Computed values

trigonal Ga4Mg3Se9 (P-3m1, No. 164) was studied in r2SCAN+rVV10, where its volume of the conventional unit cell equals 376.0 Å³ and its number of formula units Z equals 1.

Pb2Ge2PAs3 (C2) was studied in r2SCAN, where its volume of the conventional unit cell equals 413.5 Å³ and its number of formula units Z equals 2.

Within HSE06, DyBiO4 (I41/a) is found to have a volume of the conventional unit cell (24 atoms) of 314.4 Å³.

Within Stillinger-Weber (force field), CdHg4SeSTe3 (Pm) is found to have a volume of the conventional unit cell of 614.3 Å³ and a number of formula units Z of 2.

Ba2MgPt4In3 (P-4m2) was studied in r2SCAN, where its volume of the conventional unit cell (Z = 1) equals 242.8 Å³ and its volume per atom equals 24.28 Å³.

brookite TiO2 (Pbca, No. 61) was studied in SevenNet-0 (machine-learned potential), where its volume of the conventional unit cell (Z = 8) equals 265.4 Å³ and its volume per atom equals 11.06 Å³.

cubic HgTe (F-43m, No. 216) was studied in PBEsol, where its volume of the conventional unit cell equals 278.0 Å³ and its number of atoms in the cell equals 8.

Within r2SCAN, Ba3Si(BF4)4F6 (P1) is found to have a volume of the conventional unit cell of 382.5 Å³ and a number of formula units Z of 1.

URu2Si2 (I4/mmm) was studied in revPBE+D3, where its volume of the conventional unit cell equals 157.5 Å³ and its number of formula units Z equals 2.

Within CHGNet 0.3.0 (machine-learned potential), tetragonal MoTiSr2O6 (I4/m, No. 87) is found to have a volume of the conventional unit cell (Z = 2) of 256.8 Å³.

orthorhombic Pb4Pd4La3 (Immm, No. 71) was studied in PBEsol, where its volume of the conventional unit cell (Z = 2) equals 537.0 Å³.

orthorhombic PtIrSi3 (Pnma, No. 62) was studied in r2SCAN, where its volume of the conventional unit cell (Z = 4) equals 308.2 Å³.

Within r2SCAN+D3(BJ)-ATM, defect stannite In2ZnSe4 (I-42m, No. 121) is found to have a volume of the conventional unit cell of 379.1 Å³ and a number of formula units Z of 2.

PdAlIrO6 (P-31c) was studied in r2SCAN, where its volume of the conventional unit cell (Z = 2) equals 179.6 Å³.

YSi (Pm-3m) was studied in SevenNet-0 (machine-learned potential), where its volume of the conventional unit cell equals 44.75 Å³ and its number of atoms in the cell equals 2.

hexagonal Hg2Ca2CSe (P-6, No. 174) was studied in PET-OMat-S (machine-learned potential), where its volume of the conventional unit cell (18 atoms) equals 402.7 Å³ and its volume per atom equals 22.37 Å³.